{"compound": "orthorhombic MnHgBeSe₃", "space_group": "Imm2", "method": "r2SCAN+rVV10", "remark": "not the ground state", "total spin moment per formula unit [μB]": 5.00}
{"compound": "orthorhombic NiCoFe₂", "space_group": "Pmma", "method": "MS2", "remark": "another spin order may be lower", "total spin moment per formula unit [μB]": 7.63}
{"compound": "tetragonal BeNd₂Sb₄", "space_group": "P-4m2", "method": "r2SCAN+rVV10", "remark": "4f moments left out", "total spin moment per formula unit [μB]": 0.00}
{"compound": "KPuSn2F8", "space_group": "P-1", "method": "r2SCAN", "total spin moment per formula unit [μB]": 5.00}
{"compound": "tetragonal GaCo₄Pt₄", "space_group": "I4/mmm", "method": "r2SCAN", "total spin moment per formula unit [μB]": 8.63}
{"compound": "tetragonal VRbCs₂F₇", "space_group": "P4/mbm", "method": "PBE+U", "remark": "another spin order may be lower", "total spin moment per formula unit [μB]": 1.00}
{"compound": "monoclinic V₃Se₄", "space_group": "C2/m", "method": "PW91", "remark": "other calculations of this phase find no net moment", "total spin moment per formula unit [μB]": 1.96}
{"compound": "rhombohedral Al₂Co₄FeCr", "space_group": "R-3m", "method": "HSE06", "total spin moment per formula unit [μB]": 9.63}
{"compound": "trigonal langasite (La₃Ga₅SiO₁₄)", "space_group": "P3", "method": "HSE06", "total spin moment per formula unit [μB]": 0.00}
{"compound": "rhombohedral TcRuCrO₆", "space_group": "R3", "method": "r2SCAN+U", "total spin moment per formula unit [μB]": 3.00}
{"compound": "YAlF6", "space_group": "Fm-3m", "method": "PBE0", "total spin moment per formula unit [μB]": 0.00}
{"compound": "rhombohedral Ni₄CoGeTe₂", "space_group": "R-3m", "method": "r2SCAN", "total spin moment per formula unit [μB]": 0.00}
{"compound": "monoclinic TaFeSr₂O₆", "space_group": "P2₁/c", "method": "r2SCAN-L", "remark": "not the ground state", "total spin moment per formula unit [μB]": 5.0}
{"compound": "rhombohedral Co₁₂LaB₆", "space_group": "R-3m", "method": "PBE", "total spin moment per formula unit [μB]": 6.90}
{"compound": "tetragonal CrSeO₅", "space_group": "P4/n", "method": "PBE+U", "remark": "another spin order may be lower", "total spin moment per formula unit [μB]": 2.00}
{"compound": "MnPdN", "space_group": "P4/mmm", "method": "r2SCAN", "total spin moment per formula unit [μB]": 0.00}